DFT results

Ga3AlN4 in Pm by GGA-PBEsol -> unit cell volume 89.19 Å³, number of formula units Z 1
YScGe2O7 in C2 by r²SCAN+rVV10 -> unit-cell volume 285.5 Å³, number of formula units Z 2, volume per atom 12.98 Å³
ordered MgS0.5Te0.5 in P3m1 by PET-OMat-S (machine-learned potential) -> cell volume V 113.3 Å³, number of atoms in the cell 4, volume per atom 28.34 Å³
TiGe3O8 in P2 by PET-MAD-S 1.6 (machine-learned potential) -> cell volume V 112.9 Å³, number of formula units Z 1, volume per atom 9.404 Å³
MgNiIn in Pnma by MACE-MPA-0 (machine-learned potential) -> unit cell volume (Z = 4) 235.3 Å³
D019 YAl3 in P63/mmc by r²SCAN0 -> unit cell volume 156.6 Å³, number of atoms in the cell 8, volume per atom 19.57 Å³
CaAu4Al8 in I4/mmm by MACE-MPA-0 (machine-learned potential) -> unit cell volume 463.2 Å³, number of formula units Z 2
Ba2MgCdAu4Zn2 in C222 by r²SCAN -> cell volume V 482.7 Å³, number of formula units Z 2, volume per atom 24.14 Å³
HfZrBr4 in Pmn2_1 by r²SCAN+rVV10 -> cell volume V 306.7 Å³, number of formula units Z 2, volume per atom 25.56 Å³
BaLaAgSe3 in P21/m by GGA-PBEsol -> cell volume V (Z = 2) 349.1 Å³, volume per atom 29.09 Å³
CSi3 in Fmm2 by GFN1-xTB (tight binding) -> volume of the conventional unit cell 267.8 Å³, number of formula units Z 4, volume per atom 16.74 Å³
SrNiN3 in C2/m by r²SCAN -> volume of the unit cell (20 atoms) 339.0 Å³, volume per atom 16.95 Å³
tetragonal Mn2B in I4/mcm by PET-OMat (a learned potential that was trained on PBE), at its own relaxed structure and not DFT's -> cell volume V 105.5 Å³, number of formula units Z 4
PtSnSe in R3 by r²SCAN+rVV10 -> unit cell volume (hexagonal axes, 36 atoms) 747.0 Å³
ordered WHf0.5Ti0.5O4 in Cmm2 by r²SCAN -> volume of the unit cell 273.2 Å³, number of atoms in the cell 24, volume per atom 11.38 Å³
Sb in Pm-3m by SevenNet-l3i5 (machine-learned potential) -> unit cell volume (1 atom) 30.04 Å³
CaPb4Te5 in I4/m by HSE -> unit-cell volume (Z = 2) 685.6 Å³
Bi3S3Te2 in I4/mmm by rev-vdW-DF2 -> unit cell volume (32 atoms) 863.9 Å³
Zr7Sn2N6 in R-3m by r²SCAN -> unit cell volume (hexagonal axes) 641.2 Å³, number of atoms in the cell 45, volume per atom 14.25 Å³
Ti2NI in P-6m2 by PET-OMAD-S (machine-learned potential) -> volume of the conventional unit cell (4 atoms) 59.78 Å³, volume per atom 14.95 Å³
half-Heusler NbRuSb by r²SCAN -> cell volume V 233.9 Å³, number of formula units Z 4
CoPtRu2Si5 in P3m1 by GGA-PBEsol (remark: doubtful: it relaxed to a cell whose proportions differ from the given one's by over 8%) -> unit-cell volume (9 atoms) 129.5 Å³
LiPtCd2 in Fm-3m by r²SCAN -> volume of the conventional unit cell 275.4 Å³, number of formula units Z 4, volume per atom 17.21 Å³
lautite (CuAsS) in Pnma by r²SCAN -> volume of the conventional unit cell 231.0 Å³, number of formula units Z 4
RhIn2 in Fm-3m by r²SCAN -> volume of the unit cell (12 atoms) 253.5 Å³
Ni5GaP in P4/mmm by r²SCAN -> cell volume (7 atoms) 78.76 Å³
Pd3Bi2 in Ibam by r²SCAN -> volume of the unit cell 412.8 Å³, number of formula units Z 4
ZrMoSe3Te in P3m1 by r²SCAN+rVV10 -> volume of the unit cell 144.2 Å³, number of atoms in the cell 6
PdNi6 in R-3m by r²SCAN -> unit cell volume (hexagonal axes, Z = 3) 238.0 Å³, volume per atom 11.33 Å³
BaI2 in Fm-3m by GGA-PBEsol -> cell volume V 542.5 Å³, number of formula units Z 4
AgAl3Te5 in C222_1 by r²SCAN -> conventional cell volume 1135 Å³, number of formula units Z 4
BaNb2O6 in P4/mmm by GGA-PBEsol -> volume of the conventional unit cell 126.1 Å³, number of formula units Z 1